Simulation summary

Calculations on Ne_i in rhombohedral CuGe64 (R-3m) with r2SCAN yield a ΔV on adding one Ne atom of 11.9 Å³ and a Ne-induced change in net cell magnetic moment (one atom added) of 0.00 μB.